Compound; Symmetry; Method; Result
SrCaAu₂; Fm3̄m; DFT (PBEsol); conventional cell volume (16 atoms) 394.7 Å³
CsCu₃Se₂; C2/m; r2SCAN meta-GGA; "conventional cell volume 520.3 Å³; number of formula units Z 4; volume per atom 21.68 Å³"
Ga₄Ge₃; C2/m; DFT (PBE); "conventional cell volume 282.2 Å³; number of formula units Z 2"
AgCuSb₂Te₂S₂; Cmc2₁; vdW-DF3-opt2; "conventional cell volume (32 atoms) 805.8 Å³; volume per atom 25.18 Å³"
TaNbSi2; R-3m; PET-MAD-S 1.6 (machine-learned potential); "conventional cell volume (hexagonal axes) 200.7 Å³; number of formula units Z 3; volume per atom 16.73 Å³"
Pb₆ZnS₂Se₅; R3m; r2SCAN meta-GGA; "conventional cell volume (hexagonal axes) 1453 Å³; number of atoms in the cell 42"
TaNb7; P4/mmm; HSE06 hybrid DFT; "conventional cell volume 143.1 Å³; number of atoms in the cell 8"
Ga2AlBP4; R3m; DFT (PBEsol); conventional cell volume (hexagonal axes, Z = 3) 432.4 Å³